First-principles data

According to r²SCAN, Sr2La3N3H4 (space group I4/mmm, tetragonal) has a calculated density of 5.24 g/cm³ and a cohesive energy E_c of 4.30 eV atom⁻¹. According to r²SCAN, Al2Ga4P3As3 (space group P1, triclinic) (remark: doubtful) has a conduction-band effective mass of 0.38 m₀.